Q: What does r2SCAN+rVV10 give for Nb<sub>2</sub>NiS<sub>4</sub>Se<sub>2</sub> (C2/m, no. 12) (T/K = 600)?
A: The third-order force as a percentage of the second-order force for classical thermal displacements is 22, the 4ph percentage of the scattering rate of heat-carrying modes is 8 and the percentage of κ<sub>lat</sub> carried by phonon coherences is 2.

Q: What does DFT (r2SCAN) give for HNSr<sub>2</sub> (R-3m, no. 166) (T/K = 300)?
A: The third-order force as a percentage of the second-order force for classical thermal displacements is 17, the 4ph percentage of the scattering rate of heat-carrying modes is 6 and the percentage of κ<sub>lat</sub> carried by phonon coherences is 2.

Task: estimate the r2SCAN+rVV10 result for Se<sub>3</sub>Sn<sub>2</sub> (Cc, no. 9) (T/K = 300).
Answer: third-order force as a percentage of the second-order force for classical thermal displacements 21, 4ph percentage of the scattering rate of heat-carrying modes 14 and percentage of κ<sub>lat</sub> carried by phonon coherences 18

Task: estimate the DFT (r2SCAN) result for epsilon-Co<sub>3</sub>N (T/K = 300).
Answer: third-order force as a percentage of the second-order force for classical thermal displacements 23, 4ph percentage of the scattering rate of heat-carrying modes 13 and percentage of κ<sub>lat</sub> carried by phonon coherences 1

Q: What does DFT (r2SCAN) give for Ga<sub>3</sub>Os (P4<sub>2</sub>/mnm, no. 136) (T/K = 600)?
A: The third-order force as a percentage of the second-order force for classical thermal displacements is 19, the 4ph percentage of the scattering rate of heat-carrying modes is 9 and the percentage of κ<sub>lat</sub> carried by phonon coherences is 8.

Q: What does DFT (r2SCAN) give for CuPtRhS<sub>4</sub> (Imma, no. 74) (T/K = 300)?
A: The third-order force as a percentage of the second-order force for classical thermal displacements is 14, the 4ph percentage of the scattering rate of heat-carrying modes is 12 and the percentage of κ<sub>lat</sub> carried by phonon coherences is 1.

Q: What does r2SCAN+rVV10 give for FeNbS<sub>5</sub> (P2<sub>1</sub>/m, no. 11) (T/K = 300)?
A: The third-order force as a percentage of the second-order force for classical thermal displacements is 17, the 4ph percentage of the scattering rate of heat-carrying modes is 5 and the percentage of κ<sub>lat</sub> carried by phonon coherences is 3.

Q: What does DFT (r2SCAN) give for Cu<sub>2</sub>HgO<sub>4</sub> (I4<sub>1</sub>/a, no. 88) (T/K = 300)?
A: The third-order force as a percentage of the second-order force for classical thermal displacements is 15, the 4ph percentage of the scattering rate of heat-carrying modes is 8 and the percentage of κ<sub>lat</sub> carried by phonon coherences is 6.